Computed values

TiMoN₂ (#166); PBE; unit-cell volume (hexagonal axes): 118.2 Å³; number of formula units Z: 3
Cs2In2Sb3 (C2/m); r²SCAN+rVV10; unit cell volume: 1163 Å³; number of formula units Z: 4; volume per atom: 41.52 Å³
Cs₃Cu₂SnBr₉ (#164); r²SCAN+rVV10; conventional cell volume (Z = 1): 451.2 Å³
Ti2CuAl9 (P-3m1); EAM (force field); cell volume (12 atoms): 198.0 Å³
Rb₂KGdCl₆ (#225); r²SCAN+rVV10; cell volume V (Z = 4): 1361 Å³
rock-salt CaS (Fm-3m); B3LYP; cell volume V: 190.7 Å³; number of formula units Z: 4
CdZnTe₂ (#156); PBE; volume of the conventional unit cell: 393.8 Å³; number of formula units Z: 3
GeSn₂N₄ (#6); optB88-vdW; unit cell volume (Z = 2): 217.2 Å³
manganese telluride (MnTe) (#36); PET-OMat-S (machine-learned potential) (remark: doubtful); conventional cell volume: 258.6 Å³; number of atoms in the cell: 8; volume per atom: 32.32 Å³
Y₂InAlN₄ (#156); PET-OMAD-S (machine-learned potential); volume of the conventional unit cell: 123.1 Å³; number of formula units Z: 1
LiAlP2O7 (P21); HSE06; unit-cell volume: 242.0 Å³; number of atoms in the cell: 22
CsK₂BAs₂ (#15); r²SCAN+rVV10; cell volume (24 atoms): 799.0 Å³; volume per atom: 33.29 Å³